Calculated properties

We ran GFN1-xTB (tight binding) on SnGe [R3m] and found that its unit cell volume (hexagonal axes) is 861.9 Å³ and its number of formula units Z is 15.
We ran DFT-r2SCAN on LaCu2Au4 [I4/mmm] and found that its unit cell volume (Z = 2) is 259.3 Å³.
When cobaltous fluoride (CoF$_2$) [P4$_2$/mnm, No. 136] is calculated with r²SCANh, the unit cell volume (Z = 2) is 69.12 Å³ and the volume per atom is 11.52 Å³.
When CuV$_2$O$_4$ [Fd$\bar{3}$m, No. 227] is calculated with DFT-PBE, the unit cell volume is 586.3 Å³, the number of formula units Z is 8 and the volume per atom is 10.47 Å³.
We ran DFT-PBEsol on SnPO3F [Cc] and found that its unit cell volume (Z = 4) is 408.0 Å³.
We ran DFT-PBEsol on Sr$_2$TiMnO$_6$ [P4/mmm, No. 123] (remark: not the ground state) and found that its unit cell volume is 113.4 Å³ and its number of atoms in the cell is 10.
When Fr2NbNiS4 [Fddd] is calculated with r²SCAN+rVV10, the unit cell volume is 1983 Å³, the number of atoms in the cell is 64 and the volume per atom is 30.99 Å³.
We ran DFT-PBEsol on GaInO3 [C2/m] and found that its unit cell volume is 231.0 Å³ and its number of formula units Z is 4.
When ScCoTiSi$_2$ [C2/m, No. 12] is calculated with r²SCAN+rVV10, the unit cell volume (Z = 4) is 293.6 Å³ and the volume per atom is 14.68 Å³.
We ran DFT (LDA) on Al$_2$Si [P$\bar{3}$m1, No. 164] and found that its unit cell volume is 53.85 Å³ and its number of atoms in the cell is 3.
We ran DFT-r2SCAN on RbCdIn$_2$P$_3$ [Ama2, No. 40] and found that its unit cell volume is 783.2 Å³ and its number of atoms in the cell is 28.
We ran MACE-MPA-0 (machine-learned potential) on CuTiS$_2$ [R$\bar{3}$m, No. 166] and found that its unit cell volume (hexagonal axes) is 217.1 Å³, its number of atoms in the cell is 12 and its volume per atom is 18.09 Å³.
We ran DFT-r2SCAN on Ti$_{17}$Ru$_{25}$Rh$_6$Ge$_{16}$ [I$\bar{4}$3m, No. 217] and found that its unit cell volume is 1775 Å³, its number of atoms in the cell is 128 and its volume per atom is 13.87 Å³.
We ran PET-OMat-S (machine-learned potential) on ilmenite-type MnNiO$_3$ (remark: not the ground state) and found that its unit cell volume (hexagonal axes, Z = 6) is 297.0 Å³ and its volume per atom is 9.901 Å³.
When AlGa$_2$P$_3$Ge$_3$S$_3$ [P31m, No. 157] is calculated with PET-OMat-S+D3(BJ) (machine-learned potential), the unit cell volume (12 atoms) is 253.4 Å³ and the volume per atom is 21.12 Å³.
When Si3P4 [P63/m] is calculated with DFT-PBE, the unit cell volume is 306.3 Å³ and the number of formula units Z is 2.